Calculated properties

compound	space group	case	functional	remark	surface ionisation energy by HSE06 at the most stable face [eV]	surface electron affinity by HSE06 [eV]
Cd2S8Sn3(0001) surface	R-3m	-	HSE06, as a correction to r2SCAN+rVV10	-	7.12	5.46
CaDy2Te4	C2/m	(201) surface	HSE06, as a correction to r2SCAN	about 0.4 eV less on a face of like energy; 4f levels left out	5.65	4.07